Computed values

According to r2SCAN+rVV10, trigonal NaBaAu<sub>2</sub>Sb<sub>2</sub> [P-3m1] has a unit cell volume (6 atoms) of 163.6 Å³.
According to DFT-PBEsol, L12 Pt<sub>3</sub>In [Pm-3m] has a volume of the unit cell (Z = 1) of 63.66 Å³ and a volume per atom of 15.91 Å³.
At the DFT (r2SCAN) level, CaPt3Cu2 [P6/mmm] shows a volume of the unit cell (6 atoms) of 101.4 Å³.
According to PBE+U, orthorhombic Eu<sub>3</sub>NbB<sub>7</sub> [Cmcm] has a conventional cell volume of 591.4 Å³ and a number of atoms in the cell of 44.
At the DFT (r2SCAN) level, rutile FeF<sub>2</sub> shows a cell volume V of 72.06 Å³ and a number of formula units Z of 2.
At the DFT-PBEsol level, tetragonal Pb<sub>2</sub>Ca<sub>2</sub>SbBiS [I4mm] shows a volume of the conventional unit cell of 435.7 Å³ and a number of atoms in the cell of 14.
At the MS2 level, tetragonal Sc<sub>2</sub>HfPd [P4/mmm] shows a unit cell volume of 80.71 Å³, a number of atoms in the cell of 4 and a volume per atom of 20.18 Å³.
At the DFT-PBEsol level, trigonal RbLiHgF<sub>6</sub> [P312] shows a cell volume (Z = 1) of 155.8 Å³.
According to DFT-PBE, cubic KNaNi<sub>2</sub>F<sub>6</sub> [Fm-3m] has a volume of the unit cell of 520.0 Å³ and a number of formula units Z of 4.
At the SevenNet-0+D3(BJ) (machine-learned potential) level, rhombohedral AuBiAsCl [R3m] shows a conventional cell volume (hexagonal axes, Z = 3) of 348.5 Å³.
At the r2SCAN+rVV10 level, tetragonal Cs<sub>3</sub>Sn<sub>2</sub>I<sub>5</sub>Cl<sub>2</sub> [I4/mmm] shows a cell volume of 1119 Å³ and a number of formula units Z of 2.
According to PET-OMAD-S (machine-learned potential), 2H-Ge has a unit-cell volume (4 atoms) of 91.07 Å³.
At the DFT (r2SCAN) level, tetragonal LuHfH<sub>4</sub> [P4/mmm] shows a cell volume (6 atoms) of 56.34 Å³.
According to r2SCANh, Tl2HgTe2 [Pbam] has a unit cell volume (Z = 2) of 371.8 Å³ and a volume per atom of 37.18 Å³.
According to DFT (r2SCAN), tetragonal RuCo<sub>2</sub>NiAl<sub>4</sub> [P4/mmm] (remark: doubtful) has a unit cell volume (Z = 1) of 96.27 Å³ and a volume per atom of 12.03 Å³.
At the DFT-PBEsol level, orthorhombic LiBiSeTe [Pmn2<sub>1</sub>] shows a unit-cell volume (Z = 2) of 214.4 Å³.
According to AM05, tetragonal Sr<sub>2</sub>ZrSnO<sub>6</sub> [P4/mmm] has a volume of the unit cell (Z = 1) of 138.5 Å³ and a volume per atom of 13.85 Å³.
According to r2SCAN+rVV10, trigonal BiNbSiO<sub>6</sub> [P312] has a unit cell volume of 108.1 Å³, a number of atoms in the cell of 9 and a volume per atom of 12.01 Å³.
According to DFT-PBEsol, Ni3Si2Ge2 [Cm] has a unit-cell volume (14 atoms) of 188.4 Å³ and a volume per atom of 13.46 Å³.
At the optB88-vdW level, monoclinic In<sub>2</sub>Ga<sub>2</sub>P<sub>3</sub>As [Pm] shows a volume of the unit cell of 199.0 Å³, a number of formula units Z of 1 and a volume per atom of 24.87 Å³.
At the DFT-PBEsol level, Ca3Mg2Ga [Cmmm] shows a unit cell volume (Z = 4) of 663.0 Å³.
According to HSE06+D3(BJ), trigonal NbWS<sub>3</sub>Se [P3m1] has a conventional cell volume of 215.4 Å³, a number of formula units Z of 2 and a volume per atom of 17.95 Å³.
According to vdW-DF2, A-type La<sub>2</sub>O<sub>3</sub> has a cell volume V (Z = 1) of 88.93 Å³.
At the r2SCAN+rVV10 level, monoclinic PbBi<sub>2</sub>O<sub>4</sub> [C2/m] shows a unit cell volume of 506.8 Å³, a number of formula units Z of 4 and a volume per atom of 18.10 Å³.
According to DFT (r2SCAN), FeSi-type RuGe has a cell volume V (8 atoms) of 114.5 Å³.
According to DFT-PBEsol, L10 TiAl has a unit cell volume (Z = 1) of 31.53 Å³.
At the DFT (LDA) level, In2Al4As3P3 [P3m1] shows a unit-cell volume of 275.9 Å³ and a number of formula units Z of 1.
At the DFT (r2SCAN) level, tetragonal Ti<sub>2</sub>Ru<sub>5</sub>GeB<sub>2</sub> [P4/mbm] shows a volume of the conventional unit cell (Z = 2) of 248.8 Å³.
At the r2SCAN+rVV10 level, tetragonal Al<sub>2</sub>BiSb [P-4m2] shows a cell volume of 243.8 Å³ and a number of formula units Z of 2.
At the DFT-PBEsol level, ZrMo3CN3 [P3m1] shows a volume of the conventional unit cell of 83.44 Å³ and a number of atoms in the cell of 8.
At the CHGNet 0.3.0 (machine-learned potential) level, stannite-type Cu<sub>2</sub>CdSnTe<sub>4</sub> shows a unit cell volume (Z = 2) of 499.4 Å³.
At the hybrid DFT (HSE06) level, tetragonal ZrNi<sub>2</sub>Al<sub>5</sub> [I4/mmm] shows a cell volume (16 atoms) of 231.4 Å³ and a volume per atom of 14.46 Å³.